formula & symmetry & case & experiment & method & remark & result \\
\hline
Ti₂MoIr & Fm3̄m & - & - & r2SCAN & - & mean Bader charge (Ti) 1.36 e; mean Bader charge (Mo) -0.50 e; mean Bader charge (Ir) -2.23 e \\
Sc₃Rh₄In & R3̄m & - & - & r2SCAN & - & mean Bader charge (Sc) 1.59 e; mean Bader charge (Rh) -1.28 e; mean Bader charge (In) 0.38 e \\
CsMgF3 & Pm-3m & holes & - & r2SCAN+SOC & - & Seebeck coefficient at 900 K (doping 1e+18 per cm³) 890 μV/K; Seebeck coefficient at 900 K (doping 1e+19 per cm³) 692 μV/K; Seebeck coefficient at 900 K (doping 1e+20 per cm³) 494 μV/K; Seebeck coefficient at 900 K (doping 1e+21 per cm³) 298 μV/K \\
CsLaSnSe₃ & P2₁/m & - & - & r2SCAN+rVV10 & - & electrons per atom (filled shells, Cs 5p) 6.0; band centre from the valence band top (filled shells, Cs 5p) -8.56 eV; electrons per atom (filled shells, La 5d) 1.8; electrons per atom (filled shells, La 4f) 0.2; band centre from the valence band top (filled shells, La 4f) -1.30 eV; electrons per atom (filled shells, Sn 5s) 1.7 \\
Ti₂Co₃Ga & P3̄m1 & - & - & r2SCAN & - & states at the Fermi level 0.32 per eV per atom \\
Cd₃ZnS₄ & P4̄3m & Pr incorporated on the Cd sublattice & - & r2SCAN with HSE06 band edges & 4f levels left out & transition level above valence band (+1/0) 2.30 eV; transition level below conduction band (+1/0) 0.03 eV \\
Mg₄Cd₂TeSe₅ & P1 & - & - & r2SCAN & - & mean electronic relative permittivity 4.997; long-wavelength refractive index (mean over directions) 2.235 \\
LuPoBr & Pmmn & - & - & r2SCAN+rVV10 & - & band centre from the valence band top (filled shells, Br 4p) -4.04 eV \\
LaMg₃Si₈ & P4̄m2 & - & - & r2SCAN & - & magnetic moment 0.00 μB per atom \\
Ni₂Si & Pnma & - & Young's modulus 160.88 GPa & r2SCAN & - & shear modulus 72 GPa; Young's modulus 195 GPa \\
CoP2 & P21/c & holes & - & r2SCAN+SOC & The undoped crystal's own electrons and holes change the coefficient by 10 μV/K or more up to 10¹⁹ per cm³ at 600 K and up to 10²⁰ at 900 K, and the second set's often at heavier doping and lower temperature too. Those values hang on the gap, and on giving electrons and holes the same relaxation time. r2SCAN usually makes a gap too narrow. HSE06 gives these bands a gap of 0.77 eV & highest power factor over relaxation time (with a coefficient of at least 100 microvolt per K, 300 K) 14 ×10¹⁰ W/(m K² s) \\
LaNiRhSnAs & P4/nmm & - & - & r2SCAN & - & reflectance (450 nm) 41 %; reflectance (550 nm) 43 %; reflectance (633 nm) 45 %; reflectance (650 nm) 46 % \\